Calculated properties

InNaO (P4/mmm) was studied in PBEsol, where its volume of the unit cell equals 49.70 Å³, its number of atoms in the cell equals 3 and its volume per atom equals 16.57 Å³. langbeinite-type dithallium dicadmium sulfate was studied in r²SCANh, where its volume of the unit cell equals 1125 Å³, its number of atoms in the cell equals 76 and its volume per atom equals 14.80 Å³. CdBe₄Se₅ (I4̄m2, no. 119) was studied in PBEsol, where its volume of the unit cell (20 atoms) equals 377.2 Å³. BaMgPt (P4/nmm) was studied in r2SCAN, where its volume of the unit cell (6 atoms) equals 163.1 Å³ and its volume per atom equals 27.18 Å³. Pt3Zn (Fmmm) was studied in HSE06, where its volume of the unit cell equals 237.9 Å³ and its number of atoms in the cell equals 16. dibarium silicate (Fddd, no. 70) was studied in MS0, where its volume of the unit cell (Z = 8) equals 981.0 Å³. Within r2SCAN, Ca2Cu4Te3Se (Cm) is found to have a volume of the unit cell of 454.6 Å³ and a number of formula units Z of 2. MgNiTiO(PO₄)₂ (Pnma, no. 62) was studied in r²SCAN+U, where its volume of the unit cell (Z = 4) equals 650.7 Å³. luzonite-type InGa₃P₄ (P4̄3m, no. 215) was studied in r2SCAN, where its volume of the unit cell equals 172.5 Å³, its number of formula units Z equals 1 and its volume per atom equals 21.56 Å³. Within r2SCAN, Cd₂Hg₃Zn₃Te₈ (P3m1, no. 156) is found to have a volume of the unit cell of 524.6 Å³ and a number of formula units Z of 1. CaPd₂AgZn₂ (P3̄m1, no. 164) was studied in r2SCAN, where its volume of the unit cell equals 109.4 Å³ and its number of atoms in the cell equals 6. Within r²SCAN-L, NbP (R3m) is found to have a volume of the unit cell (hexagonal axes) of 195.0 Å³ and a number of atoms in the cell of 12.